First-principles data

With r²SCAN with HSE06 band edges, we obtain for interstitial F in BaAuSF [Cmme] a unpaired electrons (charge 0) of 1 and a unpaired electrons (charge -1) of 0.00.
With r²SCAN with HSE06 band edges, we obtain for O vacancy in LiTaO2 [P63/mmc] a unpaired electrons (charge 0) of 0.00, a unpaired electrons (charge -1) of 1 and a unpaired electrons (charge -2) of 0.00.
Calculations on a zinc-for-lithium substitution in tetragonal Li2CN2 [I4/mmm] with r²SCAN with HSE06 band edges yield a unpaired electrons (charge +1) of 0.00, a unpaired electrons (charge 0) of 1 and a unpaired electrons (charge -1) of 0.00.
Calculations on a carbon-for-yttrium substitution in cubic Y2O3 (24d site (0.28, 0, 0.25)) with r²SCAN with HSE06 band edges yield a unpaired electrons (charge +1) of 0.00, a unpaired electrons (charge -1) of 0.00, a unpaired electrons (charge -2) of 1 and a unpaired electrons (charge -3) of 0.00.